- Dy$_{4}$Zn$_{5}$Ge$_{6}$ (Cmc2$_{1}$): r2SCAN nearest neighbours (Zn–Ge) 2.49 Å, nearest neighbours (Ge–Ge) 2.50 Å, nearest neighbours (Dy–Ge) 2.88 Å